First-principles data

Crystal  Space group  Case  experiment  Theory  Remark  Result
half-Heusler TaFeSb  -  temperature: 900, bands: hse06, carriers: holes, doping: 19  -  AMSET without the carriers' screening of phonons (r2SCAN's bands fitted to HSE06's, with spin-orbit coupling)  -  hole mobility at 900 K (AMSET) 13 cm2/V·s; hole drift mobility along the second-best axis at T = 900 K from AMSET 13 cm2/V·s; relative contribution of polar optical phonons to hole scattering in the pure crystal at 900 K 93 %; inverse hole lifetime due to polar phonons in the impurity-free crystal at 900 K 116.0 per ps; μ_p from AMSET at 900 K and 10¹⁹ holes/cm³ 13 cm2/V·s; AMSET-predicted p-type electrical conductivity at a carrier density of 10¹⁹ cm⁻³ and T = 900 K 21 S/cm
rhombohedral rubidium lithium uranium selenide (Rb3LiU3Se8)  R-3m  -  -  r2SCAN+rVV10  -  net magnetic moment μ 0.40 μ_B/atom
tetragonal cesium barium antimonide (CsBaSb)  P4/nmm  -  -  r2SCAN + SOC  -  valence-band spin splitting 0.00 meV; k-linear spin-splitting coefficient of the valence band 0.00 eV Å; conduction-electron spin splitting 0.00 meV; CB spin-splitting coefficient α 0.00 eV Å
NiSe  R3m  -  density = 7.22 g/cm³ (mäkinenite (γ), calculated from X-ray cell); NiSe (phase not stated): cohesive energy = 728 kJ/mol (heats of formation)  r2SCAN  -  mass per unit volume 7.11 g/cm³; E_hull (compound itself excluded from the hull) 16 meV atom⁻¹; E_coh per atom 3.91 eV per atom; N(E_F) 0.42 per eV per atom
La3Al2TiO9  C2/m  -  -  r2SCAN+U  -  zz component of the Al electric-field-gradient tensor in its principal axis system 0.102 ×10²¹ V/m²; η_Q(Al) 0.09; magnitude of e²qQ/h at the Al site 0.360 MHz; highest zero-field quadrupole resonance frequency of the Al nuclei 0.108 MHz; zz component of the Ti electric-field-gradient tensor in its principal axis system 6.87 ×10²¹ V/m²; η_Q(Ti) 0.27
orthorhombic Mn2Al2SiGe  Imma  -  -  PBEsol  -  ΔE_f -0.29 eV per atom
monoclinic niobium ruthenium bismuth arsenide (Nb2Ru2BiAs)  Pm  -  -  r2SCAN  -  energy above the hull (EAH) 60 meV atom⁻¹; E_coh per atom 5.45 eV per atom; mass per unit volume 9.78 g/cm³; ΔE_f with SOC -0.321 eV per atom
rhombohedral bismuth scandium oxide (Bi3ScO6)  R-3  native Sc interstitial, in the growth regime where the defect forms most readily  -  r2SCAN with HSE06 band edges  further charges may be stable  E_form (E_F at midgap) 2.49 eV
Magnéli phase Ti5O9  -  -  density = 4.31 g/cm³ (triclinic, X-ray density)  r2SCANh  -  computed direct band gap 0.93 eV; mass per unit volume 4.32 g/cm³; E_hull (compound itself excluded from the hull) 0 meV atom⁻¹
cubic holmium cadmium sulfide (Ho2CdS4)  Fd-3m  -  -  GW (G₀W₀@r2SCAN)  4f levels left out  computed direct band gap 2.64 eV; Z factor at the valence band edge 0.77; renormalisation factor Z at the conduction-band minimum 0.81
rhombohedral intermetallic Rh2PtNiAl4  R-3m  under +3% shear between [1-100] and [0001]  -  MACE-MPA-0 (machine-learned potential)  -  lowest zone-centre optic mode frequency (negative when imaginary) 85.89 cm^-1
tetragonal KNaSmTaO5  P4/nmm  -  -  r2SCAN  -  electron DOS effective mass 0.96 mₑ; N_c at 300 K 2.4e+19 cm⁻³; energy difference between the first and second conduction bands 0.75 eV; m_h 1.7 mₑ; density of states effective mass of holes 3.1 mₑ; N_V (300 K) 1.4e+20 cm⁻³
monoclinic Y2TeO6  P21/c  -  -  r2SCAN  -  mean phonon frequency ⟨ω⟩ for Y atoms 185 cm^-1; mean phonon frequency ⟨ω⟩ for Te atoms 264 cm^-1; mean phonon frequency ⟨ω⟩ for O atoms 446 cm^-1
monoclinic Sc2GeO5  C2/c  -  -  HISS  -  computed widest DOS gap near the Fermi level E_F 7.225 eV; computed energy of the lowest unoccupied state relative to the highest occupied state 7.225 eV
CaNpVO6  C2/c  -  -  r2SCAN  -  V–O nearest-neighbor distance 1.71 Å; Np–O nearest-neighbor distance 1.84 Å; Ca–O nearest-neighbor distance 2.34 Å
cubic scandium iridium boride (Sc2Ir6B)  Fm-3m  -  -  r2SCAN  -  mean atomic volume 14.3 Å³/atom
orthorhombic BiCmRu2O7  Imma  -  -  HSE06  -  computed energy gap 0.85 eV
P3221 SiO2(10-10) on Fm-3m Li2O(111)  -  -  -  r2SCAN+rVV10  -  shortest nearest-neighbor distance across the interface 1.61 Å
monoclinic Sc3BiAsO  P21/m  -  -  r2SCAN  -  number of electrons in occupied 4s states per As atom 1.6; occupied As 4s band center relative to the Fermi level -11.50 eV; number of electrons in occupied 4p states per As atom 4.1; occupied As 4p band center relative to the Fermi level -3.37 eV; number of electrons in occupied 2p states per O atom 4.9; occupied O 2p band center relative to the Fermi level -6.22 eV
CuH3IO6·H2O  P212121  -  -  r2SCAN+rVV10  -  ΔE_f -0.76 eV per atom
Bi3InSe6  R3m  -  -  r2SCAN  -  refractive index for light polarized perpendicular to the c axis 3.944; refractive index for light polarized along the c axis 3.247
tetragonal yttrium iron gallium carbide (YFe2Ga2C)  P4/mmm  -  -  SCAN+rVV10  -  density of states within about 0.2 eV of the Fermi energy 0.495 states/eV per atom
Rb3LiTi7O16  P1  -  -  r2SCAN + SOC  -  r²SCAN energy gap with spin-orbit interaction 3.37 eV
triclinic lanthanum gallium tin antimonide (La5Ga4SnSb10)  P1  -  -  r2SCAN+rVV10  -  density of states at the Fermi energy including spin-orbit interaction 0.14 per eV per atom
orthorhombic intermetallic Sr6PtAu2  Pnnm  -  -  r2SCAN  -  avg. Bader vol. (Sr) 31.9 Å^3; avg. Bader vol. (Pt) 55.5 Å^3; avg. Bader vol. (Au) 59.8 Å^3
monoclinic CsScP2SeS6  C2  -  -  r2SCAN+rVV10  -  effective mass of electrons normal to the (100) plane 0.55 mₑ; electron mass parallel to the b-axis 0.74 mₑ; c-axis electron effective mass 9.4 mₑ
monoclinic LaSbS3  P21/c  121Sb Mössbauer spectrum  -  r2SCAN+rVV10  -  Sb IS vs. InSb -3.46 mm/s; quadrupolar coupling constant at the Sb nucleus 11.70 mm/s; zz component of the Sb electric-field-gradient tensor in its principal axis system -26.7 ×10²¹ V/m²; η_Q(Sb) 0.21
trigonal magnesium zinc telluride (MgZn4Te5)  P3m1  gap: HSE06, wavelength: 589, thickness: 500  -  r2SCAN  -  computed Kane energy at the minimum direct band gap 5.74 eV
Mg2CuAuBi2  Pm  -  -  r2SCAN  -  ΔE_f -0.25 eV per atom
monoclinic rubidium plutonium titanium selenide (Rb2Pu2TiSe6)  C2/m  -  -  r2SCAN+rVV10  -  energy above the hull (EAH) 48 meV atom⁻¹; E_coh per atom 4.38 eV per atom; mass per unit volume 5.68 g/cm³; ΔE_f with SOC -1.620 eV per atom
Cs2LiScAs2  Ibam  -  -  HSE06  -  computed energy gap 1.73 eV
BaHgBe2F8  C2/m  -  -  r2SCAN  -  r2SCAN-calculated gap in the absence of spin-orbit effects 4.19 eV